Computed values

* monoclinic Ba1 O6 Ta2 in C2/m, at 600 K: r²SCAN phonon frequency below which 50% of the heat is carried for a grain size of 100 nm 81 1/cm, phonon frequency below which 90% of the heat is carried for a grain size of 100 nm 542 1/cm
* beta-ZrNBr, at 600 K: r2SCAN+rVV10 phonon frequency below which 50% of the heat is carried for a grain size of 100 nm 90 1/cm, phonon frequency below which 90% of the heat is carried for a grain size of 100 nm 214 1/cm
* rhombohedral F2 La2 O1 Se1 in R-3m, at 300 K: r²SCAN phonon frequency below which 50% of the heat is carried for a grain size of 100 nm 73 1/cm, phonon frequency below which 90% of the heat is carried for a grain size of 100 nm 152 1/cm
* tetragonal S1 Se2 Te1 Zn4 in I-42m, at 300 K: r²SCAN phonon frequency below which 50% of the heat is carried for a grain size of 100 nm 54 1/cm, phonon frequency below which 90% of the heat is carried for a grain size of 100 nm 123 1/cm
* monoclinic As1 Cd1 Ge1 P1 in Cc, at 600 K: r²SCAN phonon frequency below which 50% of the heat is carried for a grain size of 100 nm 46 1/cm, phonon frequency below which 90% of the heat is carried for a grain size of 100 nm 124 1/cm
* BaPtF in R-3m, at 300 K: r²SCAN phonon frequency below which 50% of the heat is carried for a grain size of 100 nm 60 1/cm, phonon frequency below which 90% of the heat is carried for a grain size of 100 nm 114 1/cm
* CsCoScSe3 in Cmcm, at 300 K: r2SCAN+rVV10 phonon frequency below which 50% of the heat is carried for a grain size of 100 nm 61 1/cm, phonon frequency below which 90% of the heat is carried for a grain size of 100 nm 191 1/cm
* trigonal F2 O6 P2 Pt1 in P-3, at 300 K: r2SCAN+rVV10 phonon frequency below which 50% of the heat is carried for a grain size of 100 nm 65 1/cm, phonon frequency below which 90% of the heat is carried for a grain size of 100 nm 169 1/cm